First-principles data

Calculations on a fcc Ag (100)/rock-salt CdO (100) junction with r2SCAN+rVV10 yield a shortest nearest-neighbor distance across the interface of 2.54 Å and an interface dipole potential of 0.128 eV.
Calculations on Fm-3m Ni(100) on P213 RuSi(100) with r2SCAN+rVV10 yield a shortest nearest-neighbor distance across the interface of 2.25 Å and an interface dipole potential of 0.48 eV.
With r2SCAN+rVV10, we obtain for a tetragonal TaAs (001)/orthorhombic AuSn4 (001) junction a shortest nearest-neighbor distance across the interface of 2.82 Å.
Calculations on Fd-3m Si(100) on I-42d ZnSnP2(100), fit 3 with r2SCAN+rVV10 yield a distance between the closest film and substrate atoms of 2.28 Å.
Calculations on a bcc Nb (110)/monoclinic Y2SiO5 (20-1) junction with r2SCAN+rVV10 yield a shortest nearest-neighbor distance across the interface of 2.05 Å and an interface dipole potential of 1.80 eV.
Calculations on I4/mmm MoSi2(001) on Cc Cu2GeS3(010) with r2SCAN+rVV10 yield a shortest nearest-neighbor distance across the interface of 2.20 Å and an interface dipole potential of -0.321 eV.
Calculations on a monoclinic Nb2Se3 (10-1)/hexagonal CdS (10-10) junction with r2SCAN+rVV10 yield a shortest nearest-neighbor distance across the interface of 2.90 Å and an interface dipole potential of -0.46 eV.
With r2SCAN+rVV10, we obtain for a fcc Pt (100)/loellingite FeAs2 (101) junction a shortest nearest-neighbor distance across the interface of 2.34 Å and an interface dipole potential of 0.95 eV.
Calculations on an orthorhombic TiSi (110)/orthorhombic Ag2BaSnSe4 (001) junction with r2SCAN+rVV10 yield a shortest nearest-neighbor distance across the interface of 2.41 Å and an interface dipole potential of -0.80 eV.
With r2SCAN+rVV10, we obtain for a tetragonal FePd (001)/orthorhombic FeP2 (101) junction a shortest nearest-neighbor distance across the interface of 2.30 Å and an interface dipole potential of -0.70 eV.
With r2SCAN+rVV10, we obtain for a cubic Cu3TaSe4 (100)/tetragonal PbClF (001) junction a shortest nearest-neighbor distance across the interface of 2.36 Å.
Calculations on a hexagonal V2AlC (0001)/monoclinic HfS3 (001) junction with r2SCAN+rVV10 yield a shortest nearest-neighbor distance across the interface of 2.25 Å and an interface dipole potential of 0.26 eV.
With r2SCAN+rVV10, we obtain for a cubic SiC2N4 (100)/rhombohedral KLuS2 (0001) junction a shortest nearest-neighbor distance across the interface of 2.69 Å.
Calculations on an orthorhombic Pt2Ge3 (100)/hexagonal CdS (10-10) junction with r2SCAN+rVV10 yield a shortest nearest-neighbor distance across the interface of 2.36 Å.
Calculations on a β-Mo2N (001)/rhombohedral CaSnF6 (11-20) junction with r2SCAN+rVV10 yield a shortest nearest-neighbor distance across the interface of 1.99 Å and an interface dipole potential of -1.18 eV.
Calculations on a L21 Co2MnAl (110)/tetragonal NbP (001) junction with r2SCAN+rVV10 yield a shortest nearest-neighbor distance across the interface of 2.39 Å.